First-principles data

We ran r2SCAN+rVV10 on the NiGe(001) (Pnma)/Ag$_{2}$ZnSnS$_{4}$(001) (I-42m) interface and found that its minimum atom–atom distance between film and substrate is 2.56 angstrom and its interfacial dipole shift is 0.189 eV. We ran r2SCAN+rVV10 on Fddd TiSi2(001) on P-1 Fe3Al2Si3(001) and found that its minimum atom–atom distance between film and substrate is 2.21 angstrom and its interfacial dipole shift is -0.66 eV. When the Zr$_{3}$Te(110) (I-4)/SrF$_{2}$(110) (Fm-3m) interface is calculated with r2SCAN+rVV10, the minimum atom–atom distance between film and substrate is 2.11 angstrom and the interfacial dipole shift is 2.06 eV. When the Ta$_{5}$B$_{6}$(010) (Cmmm)/Cu(100) (Fm-3m) interface is calculated with r2SCAN+rVV10, the minimum atom–atom distance between film and substrate is 2.01 angstrom. When the CuAl$_{2}$(110) (I4/mcm)/NbAs(001) (I4$_{1}$md) interface is calculated with r2SCAN+rVV10, the minimum atom–atom distance between film and substrate is 2.60 angstrom. We ran r2SCAN+rVV10 on the TiSe(10-10) (P6$_{3}$/mmc)/TiO$_{2}$(101) (I4$_{1}$/amd) interface and found that its minimum atom–atom distance between film and substrate is 1.82 angstrom and its interfacial dipole shift is -1.01 eV. When the Ni$_{3}$Sn$_{4}$(001) (C2/m)/SiC(100) (F-43m) interface is calculated with r2SCAN+rVV10, the minimum atom–atom distance between film and substrate is 1.82 angstrom. We ran r2SCAN+rVV10 on Pm-3m BaNbO3(111) on P63mc GaN(11-20) and found that its minimum atom–atom distance between film and substrate is 1.86 angstrom and its interfacial dipole shift is -0.34 eV. We ran r2SCAN+rVV10 on the Pt(111) (Fm-3m)/La$_{2}$SiO$_{5}$(10-1) (P2$_{1}$/c) interface and found that its minimum atom–atom distance between film and substrate is 2.08 angstrom and its interfacial dipole shift is 1.72 eV. We ran r2SCAN+rVV10 on the HfN(100) (Fm-3m)/Na$_{4}$OI$_{2}$(001) (I4/mmm) interface and found that its minimum atom–atom distance between film and substrate is 3.25 angstrom and its interfacial dipole shift is 0.44 eV. We ran r2SCAN+rVV10 on the TiC(100) (Fm-3m)/SnF$_{3}$(100) (Fm-3m) interface and found that its minimum atom–atom distance between film and substrate is 2.10 angstrom and its interfacial dipole shift is -1.71 eV. When the NbAs(001) (I4$_{1}$md)/Ag(111) (Fm-3m) interface is calculated with r2SCAN+rVV10, the minimum atom–atom distance between film and substrate is 2.79 angstrom. We ran r2SCAN+rVV10 on the MgB$_{2}$(10-11) (P6/mmm)/TiO$_{2}$(100) (P4$_{2}$/mnm) interface and found that its minimum atom–atom distance between film and substrate is 1.42 angstrom and its interfacial dipole shift is -1.84 eV. When Fm-3m Pt(100) on Pnma PbBi2S4(001) is calculated with r2SCAN+rVV10, the minimum atom–atom distance between film and substrate is 2.28 angstrom and the interfacial dipole shift is 0.713 eV. We ran r2SCAN+rVV10 on the GeO$_{2}$(10-11) (P3$_{1}$21)/TmN(100) (Fm-3m) interface and found that its minimum atom–atom distance between film and substrate is 1.91 angstrom. When P42/mnm MoO2(001) on Fm-3m KI(100) is calculated with r2SCAN+rVV10, the minimum atom–atom distance between film and substrate is 2.79 angstrom and the interfacial dipole shift is 0.91 eV. We ran r2SCAN+rVV10 on the CrB(010) (Cmcm)/SrTiO$_{3}$(100) (Pm-3m) interface and found that its minimum atom–atom distance between film and substrate is 1.81 angstrom and its interfacial dipole shift is -0.17 eV. When the TiSi$_{2}$(111) (Fddd)/MgBe$_{2}$N$_{2}$(10-11) (P-3m1) interface is calculated with r2SCAN+rVV10, the minimum atom–atom distance between film and substrate is 1.91 angstrom and the interfacial dipole shift is 1.64 eV. When the Co$_{2}$Si(101) (Pnma)/Si$_{3}$N$_{4}$(10-10) (P6$_{3}$/m) interface is calculated with r2SCAN+rVV10, the minimum atom–atom distance between film and substrate is 1.83 angstrom and the interfacial dipole shift is -0.299 eV. When the Pb$_{2}$ZrTiO$_{6}$(100) (I4mm) [perovskite (110)]/Ge$_{3}$N$_{4}$(10-10) (P31c) interface is calculated with r2SCAN+rVV10, the minimum atom–atom distance between film and substrate is 1.79 angstrom. When the NaNO$_{3}$(0001) (R-3c)/GaF$_{3}$(0001) (R-3c) interface is calculated with r2SCAN+rVV10, the minimum atom–atom distance between film and substrate is 2.02 angstrom. We ran r2SCAN+rVV10 on the Ta$_{3}$AlC$_{2}$(0001) (P6$_{3}$/mmc)/Cu$_{2}$ZnGeSe$_{4}$(101) (I-42m) interface and found that its minimum atom–atom distance between film and substrate is 2.55 angstrom and its interfacial dipole shift is 0.32 eV. When the ZnGa$_{2}$O$_{4}$(100) (Fd-3m)/CuAlO$_{2}$(10-10) (P6$_{3}$/mmc) interface is calculated with r2SCAN+rVV10, the minimum atom–atom distance between film and substrate is 1.89 angstrom and the interfacial dipole shift is 0.53 eV. We ran r2SCAN+rVV10 on P63/mmc AuSn(10-11) on F-43m InSb(100) and found that its minimum atom–atom distance between film and substrate is 2.69 angstrom. When the Ir$_{4}$Si$_{5}$(001) (P2$_{1}$/m)/ZnGeAs$_{2}$(100) (I-42d) interface is calculated with r2SCAN+rVV10, the minimum atom–atom distance between film and substrate is 2.40 angstrom and the interfacial dipole shift is 0.59 eV. We ran r2SCAN+rVV10 on Fm-3m Pt(100) on P21/c NdS2(100) and found that its minimum atom–atom distance between film and substrate is 2.37 angstrom and its interfacial dipole shift is 0.883 eV. We ran r2SCAN+rVV10 on the TiN(100) (Fm-3m)/CaPdF$_{6}$(01-12) (R-3) interface and found that its minimum atom–atom distance between film and substrate is 1.75 angstrom and its interfacial dipole shift is -3.54 eV. We ran r2SCAN+rVV10 on the Ti$_{2}$AlN(0001) (P6$_{3}$/mmc)/SrTa$_{4}$O$_{11}$(11-20) (P6$_{3}$22) interface and found that its minimum atom–atom distance between film and substrate is 1.92 angstrom and its interfacial dipole shift is 0.20 eV. When the CsHgF$_{3}$(100) (Pm-3m)/In$_{2}$O$_{3}$(100) (Ia-3) interface is calculated with r2SCAN+rVV10, the minimum atom–atom distance between film and substrate is 2.02 angstrom. We ran r2SCAN+rVV10 on the TiSi$_{2}$(111) (Fddd)/SnO$_{2}$(100) (P4$_{2}$/mnm) interface, coincidence cell 2 and found that its minimum atom–atom distance between film and substrate is 1.62 angstrom and its interfacial dipole shift is -1.57 eV. We ran r2SCAN+rVV10 on the CoSb$_{3}$(110) (Im-3)/RbHgF$_{3}$(110) (Pm-3m) interface and found that its minimum atom–atom distance between film and substrate is 1.93 angstrom and its interfacial dipole shift is -1.15 eV. We ran r2SCAN+rVV10 on the V(100) (Im-3m)/ZrSe$_{3}$(001) (P2$_{1}$/m) interface and found that its minimum atom–atom distance between film and substrate is 2.35 angstrom and its interfacial dipole shift is -1.03 eV.